Computed values

crystal & space group & case & method & frequency below which heat is carried in 100 nm grains (50%) [cm-1] & frequency below which heat is carried in 100 nm grains (90%) [cm-1] \\
\hline
NaCrSe$_2$ & R$\bar{3}$m & for T = 300 K & r2SCAN & 95 & 161 \\
Cu3NbTe2S2 & Cmm2 & at 300 K & r2SCAN & 45 & 72 \\